crystal	symmetry	method	result
tetragonal Pd4Au3In	I4/mmm, no. 139	r2SCAN	relative increase in electrical resistivity with temperature at 300 K 0.35 % per K; ρ(77 K) 0.96 uOhm cm; 300 K resistivity of a 8 nm line along the most conductive of the three axes 32 uOhm cm; current-weighted carrier mean free path ℓ (300 K) 46 nm; Drude momentum relaxation time at 300 K 50 fs; electronic thermal conductivity κe at 300 K estimated using the Wiedemann-Franz law 150 W/(m K)
Pt9CuSn2	P4/mmm	r2SCAN	bandwidth of hyperbolic dispersion 0.00 eV; average interband dielectric loss factor ε″ over the 800–2500 nm band 37